DFT results

PET-OMat-S (machine-learned potential) run on MgYZn2In [F222, #22] finished: cell volume V = 425.7 Å³, number of formula units Z = 4